Simulation summary

At the PBEsol level, CsCl-type AuMg shows a cell volume V of 34.67 Å³ and a number of formula units Z of 1.
At the r2SCAN level, AgInSc in P-6m2, hexagonal shows a cell volume V (Z = 1) of 62.52 Å³.
At the r2SCAN+rVV10 level, C34H35N3O2 in P1 shows a unit-cell volume (74 atoms) of 652.7 Å³ and a volume per atom of 8.820 Å³.
At the r2SCAN level, AlN3Zr4 in P63/mmc, hexagonal shows a volume of the unit cell of 227.4 Å³ and a number of formula units Z of 2.
According to SCAN+rVV10, RuTa3 in Fm-3m, cubic has a cell volume of 259.4 Å³ and a number of atoms in the cell of 16.
According to r2SCAN+D4, guanajuatite (bismuth(III) selenide) has a conventional cell volume (Z = 4) of 606.0 Å³.
At the PBE level, Nb3S8Sn in P-4m2, tetragonal shows a cell volume V (Z = 1) of 237.2 Å³.
At the r2SCAN+rVV10 level, C8H16N6O6S2 in P-1, triclinic shows a cell volume of 345.8 Å³ and a number of atoms in the cell of 38.
According to HSE06, Au2NiSn in P4/mmm, tetragonal has a unit cell volume of 66.82 Å³, a number of atoms in the cell of 4 and a volume per atom of 16.71 Å³.
According to PBEsol, Mo2Ta3W2 in Fmmm, orthorhombic has a unit-cell volume (Z = 4) of 456.7 Å³.
According to HSE06, BaAg2SnS2Se2 in C2 has a conventional cell volume of 436.0 Å³ and a number of formula units Z of 2.
At the PET-MAD-S 1.6+D3(BJ) (machine-learned potential) level, Rb3GaF6 in P-1 shows a unit cell volume (Z = 1) of 177.7 Å³.
At the PBE level, B4CeIr2Os2 in P42, tetragonal shows a unit cell volume of 232.4 Å³ and a number of formula units Z of 2.
According to PET-OMat-S (machine-learned potential), hcp Ag in P63/mmc has a volume of the unit cell (2 atoms) of 35.70 Å³.
At the PBEsol level, AgInLi4Pb2 in R-3m, rhombohedral shows a cell volume (hexagonal axes, 24 atoms) of 448.5 Å³.
At the PET-MAD-S 1.6 (machine-learned potential) level, BiCaFZn in P4/nmm, tetragonal shows a cell volume of 168.0 Å³ and a number of formula units Z of 2.